Compound; Symmetry; Functional; Result
Hf2AuB2; Cmmm; r2SCAN; ΔE_f -0.80 eV/atom
Rh4Sm3Ge13; Pm-3n; r2SCAN; "shortest Rh–Ge bond length 2.49 Å; minimum Ge–Ge interatomic distance 2.64 Å; shortest Sm–Ge bond length 3.15 Å"